ScHSe (#187) / r²SCAN / cell volume: 41.70 Å³ / number of atoms in the cell: 3
Ni4CuSn2Sb (#139) / r²SCAN / cell volume V (Z = 2): 263.2 Å³
Zn3MoO5 (#143) / r²SCAN / unit-cell volume: 303.5 Å³ / number of atoms in the cell: 27
MnP2O6 (I-42m) / PBE / volume of the conventional unit cell (Z = 4): 752.0 Å³
ordered Mg0.25Zn0.75O (#121) / PBEsol / unit cell volume: 189.0 Å³ / number of atoms in the cell: 16 / volume per atom: 11.81 Å³
MgAg2La (#225) / r²SCAN / unit-cell volume: 377.2 Å³ / number of formula units Z: 4
W2Mo4NbCrC8 (Cm) / r²SCAN / cell volume V (Z = 2): 329.9 Å³ / volume per atom: 10.31 Å³
PtPdNi4 (#216) / r²SCAN / cell volume: 290.2 Å³ / number of atoms in the cell: 24 / volume per atom: 12.09 Å³